DFT results

compound; symmetry; theory; volumetric mass density [g/cm³]; E_hull (compound itself excluded from the hull) [meV/atom]; atomisation energy per atom [eV atom⁻¹]; density of states at the Fermi energy [per eV per atom]
copper vanadium nitride CuV₃N₂; P6̄m2; r²SCAN; 6.57; 245; 5.33; 0.78